Simulation summary

CsK2InP2 (Ibam) was studied in r²SCAN+rVV10, where its crystallographic density D_x equals 3.18 g/cm³, its decomposition energy ΔE_d (compound minus competing phases) equals 54 meV atom⁻¹ and its cohesive energy per atom equals 2.56 eV/atom.

Within r²SCAN, Sc2Ti2O7 (C2/m) is found to have a crystallographic density D_x of 3.66 g/cm³ and a cohesive energy per atom of 6.93 eV/atom.

Within r²SCAN+U, Zn2Fe3MoO8 (R-3m) is found to have a crystallographic density D_x of 5.59 g/cm³ and a decomposition energy ΔE_d (compound minus competing phases) of 2 meV atom⁻¹.

TmZrPd4Sn2 (R-3m) was studied in GGA-PBE, where its crystallographic density D_x equals 10.22 g/cm³, its decomposition energy ΔE_d (compound minus competing phases) equals 10 meV atom⁻¹ and its N(E_F) equals 0.46 per eV per atom.

Within r²SCAN, MnAlSi (P4/nmm) is found to have a crystallographic density D_x of 5.11 g/cm³, a decomposition energy ΔE_d (compound minus competing phases) of -51 meV atom⁻¹ and a cohesive energy per atom of 4.15 eV/atom.

K2CuAlSb2 (Pmma) (no spin) was studied in GGA-PBE, where its crystallographic density D_x equals 3.56 g/cm³, its cohesive energy per atom equals 2.64 eV/atom and its N(E_F) equals 0.06 per eV per atom.

Within r²SCAN+U+rVV10, AgVCl3 (P63/mmc) is found to have a crystallographic density D_x of 4.01 g/cm³ and a decomposition energy ΔE_d (compound minus competing phases) of 234 meV atom⁻¹.

CdIn (Fd-3m) was studied in GGA-PBEsol, where its crystallographic density D_x equals 7.917 g/cm³, its mean NN distance equals 3.140 Å, its a-axis length equals 7.251 Å and its ⟨d⟩ from the Cd site to its 8 NNs equals 3.140 Å.

rhenium (Pm-3n) (no spin) was studied in GGA-PBE, where its crystallographic density D_x equals 20.37 g/cm³, its cohesive energy per atom equals 7.67 eV/atom and its N(E_F) equals 1.28 per eV per atom. When Re (P63/mmc) is measured, the density is 21.02 g/cm³ (given as specific gravity) and the cohesive energy is 774 kJ/mol (0 K).

Within r²SCAN, ZrMnIr2 (Pmmm) is found to have a crystallographic density D_x of 13.79 g/cm³, a decomposition energy ΔE_d (compound minus competing phases) of 14 meV atom⁻¹, a cohesive energy per atom of 6.51 eV/atom and a N(E_F) of 0.30 per eV per atom.

TlSnCl3 (Cc) was studied in r²SCAN+rVV10, where its crystallographic density D_x equals 4.80 g/cm³, its decomposition energy ΔE_d (compound minus competing phases) equals 28 meV atom⁻¹ and its cohesive energy per atom equals 3.16 eV/atom.

Within GGA-PBEsol, CsCd2As2 (I4/mmm) is found to have a crystallographic density D_x of 6.09 g/cm³ and a N(E_F) of 0.48 per eV per atom.